Simulation summary

r2SCANh run on In2Sn3S7 [P21/m] finished: total spin moment = 0.00 μB per formula unit